Calculated properties

tetragonal Ba2 Bi2 Se1 Sr2 in I4/mmm
functional: r2SCAN+rVV10
elastic stiffness C11: 78.8 GPa
elastic stiffness C12: 4.8 GPa
elastic stiffness C13: 10.3 GPa
elastic stiffness C33: 73.7 GPa
elastic stiffness C44: 9.8 GPa
elastic stiffness C66: 13.5 GPa

monoclinic C₈H₁₄ClNO in P2₁
functional: r2SCAN+rVV10
elastic stiffness C46: 0.3 GPa

Ca2Pd2Ge3 in Cmcm
functional: r2SCAN
elastic stiffness C11: 120 GPa
elastic stiffness C12: 58.0 GPa
elastic stiffness C13: 54.3 GPa
elastic stiffness C22: 164 GPa
elastic stiffness C23: 52.0 GPa
elastic stiffness C33: 181 GPa

monoclinic Ba3 Ge2 P4 in C2/c
functional: r2SCAN+rVV10
elastic stiffness C11: 85.5 GPa
elastic stiffness C12: 39.6 GPa
elastic stiffness C13: 18.1 GPa
elastic stiffness C22: 82.4 GPa
elastic stiffness C23: 15.4 GPa
elastic stiffness C33: 95.0 GPa

tetragonal Cu2 Ga1 S4 Zn1 in I4̄2m
functional: r2SCAN
elastic stiffness C11: 107 GPa
elastic stiffness C12: 73.2 GPa
elastic stiffness C13: 70.7 GPa
elastic stiffness C33: 112 GPa
elastic stiffness C44: 46.5 GPa
elastic stiffness C66: 38.0 GPa

monoclinic Co5 Ir2 in C2/m
functional: r2SCAN
elastic stiffness C44: 153 GPa
elastic stiffness C55: 93.8 GPa
elastic stiffness C66: 141 GPa
elastic stiffness C15: -39.7 GPa
elastic stiffness C25: -4.2 GPa
elastic stiffness C35: 38.1 GPa

YSiBO5 in P31
functional: r2SCAN
elastic stiffness C11: 280 GPa
elastic stiffness C12: 107 GPa
elastic stiffness C13: 115 GPa
elastic stiffness C33: 295 GPa
elastic stiffness C44: 82.8 GPa
elastic stiffness C14: -1.2 GPa

triclinic Co1 Cu1 O7 P2 in P1
functional: r2SCAN+U
elastic stiffness C24: -15.9 GPa
elastic stiffness C25: 16.8 GPa
elastic stiffness C26: 29.9 GPa
elastic stiffness C34: -5.8 GPa
elastic stiffness C35: 51.8 GPa
elastic stiffness C36: 20.2 GPa

orthorhombic Ge3 Nd1 Ni1 in Cmmm
functional: r2SCAN
elastic stiffness C44: 68.1 GPa
elastic stiffness C55: 63.5 GPa
elastic stiffness C66: 76.9 GPa

orthorhombic Al1 Co3 Y3 in Cmcm
functional: r2SCAN
elastic stiffness C11: 138 GPa
elastic stiffness C12: 61.4 GPa
elastic stiffness C13: 59.9 GPa
elastic stiffness C22: 99.5 GPa
elastic stiffness C23: 63.6 GPa
elastic stiffness C33: 126 GPa

cubic Ag1 As1 Sr2 in Fm3̄m
functional: r2SCAN+rVV10
elastic stiffness C11: 93.7 GPa
elastic stiffness C12: 17.8 GPa
elastic stiffness C44: 23.1 GPa

Ge7Si9 in Pm
functional: r2SCAN
elastic stiffness C44: 48.4 GPa
elastic stiffness C55: 76.8 GPa
elastic stiffness C66: 76.5 GPa
elastic stiffness C15: 0.2 GPa
elastic stiffness C25: 0.1 GPa
elastic stiffness C35: 0.0 GPa

orthorhombic Ga1 La1 Sn1 Y1 in Amm2
functional: r2SCAN
elastic stiffness C11: 122 GPa
elastic stiffness C12: 43.5 GPa
elastic stiffness C13: 24.6 GPa
elastic stiffness C22: 104 GPa
elastic stiffness C23: 40.1 GPa
elastic stiffness C33: 133 GPa

orthorhombic Cu4 Dy3 Ge4 in Immm
functional: r2SCAN
elastic stiffness C11: 212 GPa
elastic stiffness C12: 73.2 GPa
elastic stiffness C13: 54.0 GPa
elastic stiffness C22: 189 GPa
elastic stiffness C23: 55.0 GPa
elastic stiffness C33: 218 GPa

orthorhombic Pt2 Rh1 Y2 Zn3 Zr1 in Amm2
functional: r2SCAN
elastic stiffness C11: 143 GPa
elastic stiffness C12: 111 GPa
elastic stiffness C13: 99.5 GPa
elastic stiffness C22: 155 GPa
elastic stiffness C23: 98.3 GPa
elastic stiffness C33: 156 GPa

Ca4MgAg in P4/mmm
functional: r2SCAN
elastic stiffness C11: 45.2 GPa
elastic stiffness C12: 11.3 GPa
elastic stiffness C13: 19.3 GPa
elastic stiffness C33: 33.5 GPa
elastic stiffness C44: 16.1 GPa
elastic stiffness C66: 9.4 GPa

BaGeO3 in P-62m
functional: r2SCAN
elastic stiffness C11: 72.1 GPa
elastic stiffness C12: 32.2 GPa
elastic stiffness C13: 41.7 GPa
elastic stiffness C33: 193 GPa
elastic stiffness C44: 24.3 GPa

CuMnHfS4 in Imma
functional: r2SCAN
elastic stiffness C11: 158 GPa
elastic stiffness C12: 48.5 GPa
elastic stiffness C13: 60.9 GPa
elastic stiffness C22: 133 GPa
elastic stiffness C23: 66.7 GPa
elastic stiffness C33: 98.3 GPa

NiB4O7 in Cmcm
functional: r2SCAN+U
elastic stiffness C44: 166 GPa
elastic stiffness C55: 159 GPa
elastic stiffness C66: 125 GPa

CaBi3Ru4O14 in C2
functional: r2SCAN
elastic stiffness C44: 80.8 GPa
elastic stiffness C55: 89.1 GPa
elastic stiffness C66: 86.5 GPa
elastic stiffness C15: -6.7 GPa
elastic stiffness C25: 11.6 GPa
elastic stiffness C35: -0.4 GPa

orthorhombic Ga1 In2 Ni2 in Immm
functional: r2SCAN
elastic stiffness C44: 37.8 GPa
elastic stiffness C55: 46.4 GPa
elastic stiffness C66: 65.9 GPa

orthorhombic Cs1 Gd1 Te3 Zn1 in Cmcm
functional: r2SCAN+rVV10
elastic stiffness C44: 6.7 GPa
elastic stiffness C55: 17.5 GPa
elastic stiffness C66: 15.6 GPa

TlAsO3 in R-3
functional: r2SCAN+rVV10
elastic stiffness C11: 190 GPa
elastic stiffness C12: 71.9 GPa
elastic stiffness C13: 13.2 GPa
elastic stiffness C33: 19.8 GPa
elastic stiffness C44: 21.9 GPa
elastic stiffness C14: 4.5 GPa

SrGa2Si2O8 in C2/c
functional: r2SCAN
elastic stiffness C11: 144 GPa
elastic stiffness C12: 41.2 GPa
elastic stiffness C13: 66.6 GPa
elastic stiffness C22: 172 GPa
elastic stiffness C23: 50.1 GPa
elastic stiffness C33: 126 GPa